## PbSiCSn (P3m1)
RPBE results
unit cell volume (Z = 1): 94.74 Å³
volume per atom: 23.68 Å³

## Pt8CuAg (P4/m)
GGA-PBEsol results
cell volume V: 148.2 Å³
number of formula units Z: 1
volume per atom: 14.82 Å³

## NbS2 (P63/mmc)
HSE06+D3(BJ) results
unit cell volume: 211.2 Å³
number of formula units Z: 4

## TiLi2 (P6/mmm)
rSCAN results
volume of the conventional unit cell: 50.64 Å³
number of atoms in the cell: 3

## Al3CuHfTa (R3m, #160)
r²SCAN results
conventional cell volume (hexagonal axes, 18 atoms): 280.8 Å³
volume per atom: 15.60 Å³

## CoMo2Ru4W (C2/m, #12)
GGA-PBEsol results
unit cell volume (Z = 2): 219.8 Å³
volume per atom: 13.74 Å³

## PbPr2Se8Si2 (Cc, #9)
r²SCAN results
unit cell volume: 1443 Å³
number of atoms in the cell: 52

## I6MnNb (C2, #5)
r2SCAN+U+rVV10 results
unit cell volume (16 atoms): 590.6 Å³